[HSE] open-framework elemental silicon (Si24), +1% biaxial strain in the (010) plane: longest Si bond length in the first coordination shell = 2.386 Å, strain perpendicular to the (010) plane = -0.390 %